{"compound": "WMo3S4Te4", "space_group": "P-6m2", "method": "SevenNet-0+D3(BJ) (machine-learned potential)", "volume of the conventional unit cell (12 atoms) [Å³]": 250.1}
{"compound": "K4NaBi2", "space_group": "R-3m", "method": "r²SCAN+rVV10", "volume of the conventional unit cell (hexagonal axes) [Å³]": 1685, "number of atoms in the cell": 42}
{"compound": "C11b niobium disilicide", "space_group": "I4/mmm", "method": "SCAN", "volume of the conventional unit cell (Z = 2) [Å³]": 88.28, "volume per atom [Å³]": 14.71}
{"compound": "rock-salt lead(II) telluride", "method": "r²SCAN+rVV10", "volume of the conventional unit cell (Z = 4) [Å³]": 273.5}
{"compound": "La4GeP2Se", "space_group": "Imma", "method": "PET-OMat-S (machine-learned potential)", "volume of the conventional unit cell [Å³]": 914.9, "number of atoms in the cell": 32, "volume per atom [Å³]": 28.59}
{"compound": "RbPaSe3", "space_group": "Pm-3m", "method": "DFT (r2SCAN)", "volume of the conventional unit cell (5 atoms) [Å³]": 165.9}
{"compound": "Y4O4I3Br", "space_group": "Cm", "method": "MACE-MPA-0+D3(BJ) (machine-learned potential)", "volume of the conventional unit cell (24 atoms) [Å³]": 551.9}
{"compound": "ScGa3N4", "space_group": "Pm-3m", "method": "DFT (PBEsol)", "volume of the conventional unit cell [Å³]": 80.44, "number of formula units Z": 1}
{"compound": "Gd3OSF5", "space_group": "Pm", "method": "PBE+U", "volume of the conventional unit cell (Z = 2) [Å³]": 300.0}
{"compound": "HfTiSb", "space_group": "Pnma", "method": "DFT (r2SCAN)", "volume of the conventional unit cell [Å³]": 242.2, "number of atoms in the cell": 12, "volume per atom [Å³]": 20.18}
{"compound": "Ca2MgPt4Ge3", "space_group": "P-4m2", "method": "HISS", "volume of the conventional unit cell [Å³]": 187.9, "number of atoms in the cell": 10}
{"compound": "Ti6AgAu", "space_group": "Pm-3", "method": "DFT (PBEsol)", "volume of the conventional unit cell (Z = 1) [Å³]": 128.8}
{"compound": "TlCuS", "space_group": "Pnma", "method": "DFT (r2SCAN)", "volume of the conventional unit cell (Z = 4) [Å³]": 287.2, "volume per atom [Å³]": 23.93}
{"compound": "Cd2Hg2SSe3", "space_group": "P3m1", "method": "DFT (PBEsol)", "volume of the conventional unit cell (8 atoms) [Å³]": 222.1}
{"compound": "iodine chloride (ICl)", "space_group": "Cmcm", "method": "r²SCAN+rVV10", "volume of the conventional unit cell [Å³]": 269.5, "number of formula units Z": 4}
{"compound": "CoZr6Cl15", "space_group": "Im-3m", "method": "r²SCAN+rVV10", "volume of the conventional unit cell [Å³]": 1057, "number of formula units Z": 2}